{"compound": "In3Ga3N4Sb2", "space_group": "P3m1", "method": "r2SCAN", "volume of the conventional unit cell [Å³]": 224.6, "number of atoms in the cell": 12}
{"compound": "monoclinic Fe2Co2Pt4Ni5", "space_group": "Cm", "method": "r2SCAN", "volume of the conventional unit cell [Å³]": 325.3, "number of atoms in the cell": 26, "volume per atom [Å³]": 12.51}
{"compound": "orthorhombic BaMgZnP2", "space_group": "Pnma", "method": "r2SCAN", "volume of the conventional unit cell (20 atoms) [Å³]": 452.0}
{"compound": "tetragonal CuCr2Se3Cl", "space_group": "P4_1", "method": "r2SCAN", "volume of the conventional unit cell [Å³]": 563.6, "number of atoms in the cell": 28}
{"compound": "tetragonal AlZr2Te2", "space_group": "I4/mmm", "method": "r²SCAN+rVV10", "volume of the conventional unit cell (Z = 2) [Å³]": 237.4, "volume per atom [Å³]": 23.74}
{"compound": "orthorhombic TaNb5", "space_group": "Cmmm", "method": "r2SCAN", "volume of the conventional unit cell (12 atoms) [Å³]": 216.3, "volume per atom [Å³]": 18.03}
{"compound": "orthorhombic Nb4Co3Ni5", "space_group": "Amm2", "method": "PBEsol", "volume of the conventional unit cell [Å³]": 297.0, "number of atoms in the cell": 24, "volume per atom [Å³]": 12.38}
{"compound": "MgCd2ZnS4", "space_group": "I-4", "method": "PBE", "volume of the conventional unit cell (16 atoms) [Å³]": 379.2, "volume per atom [Å³]": 23.70}